[GGA-PBE] NiRhAl2 [#225]: magnetic moment per formula unit = 0.00 μB
[r2SCAN+rVV10] La3Pt3Bi4 [I-43d]: total spin moment = 0.00 μB per formula unit